Simulation summary

monoclinic Tl2U2O7 (C2/m) by r²SCAN shifted to the HSE06 gap with spin–orbit coupling -> n_∞ 2.11, electronic dielectric constant 4.44, n(589 nm) 2.19, zero-frequency electronic birefringence Δn(0) 0.169, Δn at 589 nm 0.173, direct absorption onset at α = 1 μm⁻¹ 2.88 eV
monoclinic Sb2S3 (C2/m), missing antimony atom, 4i, frac. coords. 0.13 0 0.49, growth conditions minimizing the defect's E_form by r²SCAN+rVV10 with HSE06 band edges -> defect formation energy E^f for a mid-gap Fermi level 0.88 eV